Calculated properties

Crystal & Symmetry & Theory & Remark & Result \\
\hline
Dy2Co7B3 & P6/mmm & r2SCAN meta-GGA & - & conventional cell volume (24 atoms) 274.6 Å³ \\
C2H3P & Cmc21 & HSE06+D3 & doubtful: two programs disagree under rVV10 & conventional cell volume 344.9 Å³; number of formula units Z 4 \\